According to r2SCAN, Fr6S2IBr (P-6m2) has a volume per atom of 55.2 Å^3/atom. At the r2SCAN level, monoclinic NiFe5 (P2/m) shows a DOS near EF (about ±0.2 eV) of 0.616 states/eV per atom, a spin polarization around the Fermi energy of -57.61 % and a largest local spin magnetic moment μ_spin of 2.900 μB. According to r2SCAN, B14Fe73Sc13 metallic glass (remark: a learned potential made the glass; this method failed its lab check) has a vibrational thermal conductivity κ_vib (300 K) of 0.82 W/m-K. According to SG4, trigonal In2AlNAs2 (P3m1) has an enthalpy of formation of 0.01 eV/atom. According to HSE06, triclinic TlBi2Cl7(010) (P-1) (outermost layer Cl, subsurface Cl and Cl, from the bulk band edges) has a surface electron affinity χ of 3.80 eV. According to r2SCAN, triclinic CdRuO4 (P-1) has a computed energy band gap of 0.37 eV. According to r2SCAN, tetragonal Al2IrO6 (P42/mnm) has an Al-projected ⟨ωph⟩ of 393 cm⁻¹, an Ir-projected ⟨ωph⟩ of 222 cm⁻¹ and an O-projected ⟨ωph⟩ of 519 cm⁻¹. At the PBEsol level, a neutral C antisite on the N site (C_N) in monoclinic ZrMo3C2N2 (C2/m) (32-atom host supercell) shows a DOS near EF (about ±0.4 eV) of 0.339 states/eV per atom.